Calculations on HgCd$_{3}$In$_{2}$As$_{2}$S$_{4}$ (P1) with HSE06 yield a theoretical electronic band gap E$_{g}$ with SOC included of 1.21 eV and an energy above the convex hull of competing phases of 38 meV per atom.
With r²SCANh, we obtain for SrZn(CN$_{2}$)$_{2}$ (Ccce) a theoretical electronic band gap E$_{g}$ with SOC included of 4.80 eV and an energy above the convex hull of competing phases of 43 meV per atom.